Calculated properties

| crystal | symmetry | case | functional | remark | result |
|---|---|---|---|---|---|
| PrFe4P12 | Im-3 | - | r2SCAN | - | mean Bader basin volume V$_{Bader}$ of Pr 17.0 Å^3; mean Bader basin volume V$_{Bader}$ of Fe 10.1 Å^3; mean Bader basin volume V$_{Bader}$ of P 15.0 Å^3 |
| CuPdScY | F-43m, No. 216 | - | HISS | - | theoretical electronic band gap 0.00 eV |
| Al5PSb4 | R3m | (11-20) surface, 4.3 Å film | N12 | doubtful: it includes the strain energy of another functional's geometry | surface energy 0.44 J m⁻² |
| InKSbH | R3m, No. 160 | - | r2SCAN | doubtful | hole effective mass (harmonic mean over directions) 0.214 mₑ |
| GaIrRuHf | F-43m, No. 216 | - | TM | - | volume per atom 15.1 Å³ per atom |
| Au$_4$GeO$_4$ | P4$_2$/n, No. 86 | - | r²SCAN's bands fitted to HSE06's (with spin-orbit coupling) | - | band-gap energy of the bands employed, from HSE06 with spin-orbit coupling (SOC) 1.21 eV |
| Rh$_4$ZrLa$_2$Ge$_3$ | P-4m2, No. 115 | - | r2SCAN | - | ρλ product along the least favorable axis 39.1 ×10⁻¹⁶ Ω m² |
| Ni5Rh2 | C2/c | - | r²SCAN with spin–orbit coupling | - | spin magnetisation 0.87 T |
| Ga₂SSeTe | Cc | - | r²SCAN+rVV10 | - | bulk/shear modulus ratio 1.74; speed of sound (longitudinal) 3.45 km s⁻¹; v$_t$ 1.97 km s⁻¹; average sound speed v$_{avg}$ 2.19 km s⁻¹; T$_D$ 219 K; κ$_L$,min 0.46 W/mK |
| ordered W$_{0.5}$Mo$_{0.5}$Si$_2$ | P4/mmm, No. 123 | - | r2SCAN | - | incompressibility 227 GPa |
| InMg$_2$Sr | Cmcm, No. 63 | - | r2SCAN | - | L* 81; redness (a*) 0.00; b* coordinate in CIELAB colour space 2; C*$_{ab}$ 2 |
| NaTl2CrBr6 | P21/c | - | r²SCAN+U+rVV10 | - | electric field gradient V$_{zz}$ at Na -0.122 ×10²¹ V/m²; η of the EFG at Na 0.33; modulus of the sodium nuclear quadrupole coupling e²Qq/h 0.307 MHz; frequency of the uppermost Na NQR line 0.157 MHz; electric field gradient V$_{zz}$ at Tl -4.03 ×10²¹ V/m²; η of the EFG at Tl 0.72 |